MACE-MPA-0 (machine-learned potential) run on SrTaNO2 [Pmc21] finished: unit cell volume = 135.8 Å³, number of formula units Z = 2